[r²SCAN with HSE06 band edges] BiCoSe (P213): Fermi-level limit for hole doping measured upward from the top of the valence band = -0.06 eV, n-type pinning energy below the conduction band minimum = -0.25 eV
[r²SCAN+rVV10 with HSE06 band edges] chalcopyrite CuAlTe2: Fermi-level limit for hole doping measured upward from the top of the valence band = -0.32 eV, n-type pinning energy below the conduction band minimum = 1.45 eV
[r²SCAN with HSE06 band edges] CdGaON (Pca21, orthorhombic): Fermi-level limit for hole doping measured upward from the top of the valence band = 1.79 eV, n-type pinning energy below the conduction band minimum = -1.24 eV
[r²SCAN with HSE06 band edges] baddeleyite-type TiO2: Fermi-level limit for hole doping measured upward from the top of the valence band = 1.19 eV, n-type pinning energy below the conduction band minimum = -0.10 eV
[r²SCAN with HSE06 band edges] stillwellite-type BaBPO5 (remark: only lower bounds): Fermi-level limit for hole doping measured upward from the top of the valence band = 0.92 eV, n-type pinning energy below the conduction band minimum = 2.37 eV
[r²SCAN with HSE06 band edges] RhGeTe (Pbca, orthorhombic): Fermi-level limit for hole doping measured upward from the top of the valence band = -0.15 eV, n-type pinning energy below the conduction band minimum = -0.73 eV